When chalcopyrite CuAlS2 (I-42d) is calculated with revTPSS, the volume of the unit cell (Z = 4) is 294.4 Å³.

We ran PET-MAD-S 1.6 (machine-learned potential) on As1 Pd1 Ru1 (P4/nmm) and found that its unit cell volume is 94.58 Å³ and its number of atoms in the cell is 6.

When Mo1 P1 (I4_1md) is calculated with BEEF-vdW, the unit cell volume is 116.6 Å³ and the number of atoms in the cell is 8.

We ran PBEsol on WIr2Co (Amm2) and found that its cell volume is 215.1 Å³ and its number of atoms in the cell is 16.

When B2 F4 S1 (C2) is calculated with r2SCAN+rVV10, the volume of the conventional unit cell is 212.5 Å³ and the number of atoms in the cell is 14.

We ran PBEsol on Y5Se2S5 (C2/m) and found that its unit cell volume is 547.2 Å³, its number of formula units Z is 2 and its volume per atom is 22.80 Å³.

We ran MACE-MPA-0+D3(BJ) (machine-learned potential) on S2 Sb2 Te1 (I4_1md) (remark: doubtful: it relaxed to a cell whose proportions differ from the given one's by over 8%) and found that its unit cell volume is 585.5 Å³ and its number of formula units Z is 4.

When Ag1 Au2 I3 (C2/m) is calculated with r2SCAN+rVV10, the unit cell volume is 757.9 Å³, the number of formula units Z is 4 and the volume per atom is 31.58 Å³.

We ran PET-MAD-S 1.6+D3(BJ) (machine-learned potential) on I1 K1 (Fm-3m) and found that its cell volume V is 342.7 Å³ and its number of atoms in the cell is 8.

When ZnAl2 (P4/nmm) is calculated with r2SCAN+rVV10, the unit-cell volume is 92.04 Å³ and the number of atoms in the cell is 6.

We ran r2SCAN on Au5 V1 (C2/m) and found that its unit cell volume is 206.2 Å³ and its number of formula units Z is 2.

We ran r2SCAN on Au1 Ca2 Co3 (R-3m) and found that its unit cell volume (hexagonal axes) is 308.1 Å³ and its number of atoms in the cell is 18.

When Br1 H3 Sn1 (Cmc2_1) is calculated with MACE-MPA-0+D3(BJ) (machine-learned potential) (remark: doubtful: it relaxed to a cell whose proportions differ from the given one's by over 8%), the unit cell volume is 386.1 Å³ and the number of formula units Z is 4.

When S1 Se3 W2 (P2/m) is calculated with PBE+D3(BJ), the volume of the unit cell is 231.1 Å³ and the number of formula units Z is 2.

We ran r2SCAN+D3(BJ)-ATM on C12H4I4Se2S4 (P-1) and found that its unit cell volume (Z = 1) is 464.9 Å³.

When S5 Se1 Te1 Zn7 (R3m) is calculated with Stillinger-Weber (force field), the volume of the unit cell (hexagonal axes) is 912.6 Å³ and the number of formula units Z is 3.